formula	space group	method	result
PbSnCs2Br6	P4/mmm, #123	GGA-PBEsol	unit cell volume 393.5 Å³; number of formula units Z 1
GaPd3Pb2	R-3m, #166	PET-MAD-S 1.6 (machine-learned potential)	unit cell volume (hexagonal axes) 341.0 Å³; number of atoms in the cell 18
VP2S6	R3, #146	r2SCAN+rVV10	unit cell volume (hexagonal axes) 568.4 Å³; number of formula units Z 3
Li3N	Pm-3m, #221	BEEF-vdW	unit cell volume (Z = 1) 57.93 Å³
LiTaN2	R-3m	GGA-PBEsol	unit cell volume (hexagonal axes) 122.9 Å³; number of atoms in the cell 12; volume per atom 10.24 Å³
V2SnMgO8	Amm2, #38	SevenNet-l3i5 (machine-learned potential)	unit cell volume 302.6 Å³; number of formula units Z 2
Al3Ga5N6As2	P3m1, #156	GGA-PBEsol	unit cell volume (16 atoms) 214.9 Å³; volume per atom 13.43 Å³
Co2Pd	I4/mmm	MACE-MPA-0 (machine-learned potential)	unit cell volume 75.58 Å³; number of atoms in the cell 6; volume per atom 12.60 Å³
LuLiS2	I41/amd, #141	optB88-vdW	unit cell volume 312.1 Å³; number of atoms in the cell 16
ZrNaKF6	P-31c, #163	r2SCAN meta-GGA	unit cell volume (Z = 2) 316.1 Å³
InZr2Mg	Fm-3m, #225	GGA-PBEsol	unit cell volume (Z = 4) 339.7 Å³
CaH2S2	P-3m1	r2SCAN+rVV10+SOC	unit cell volume (5 atoms) 94.91 Å³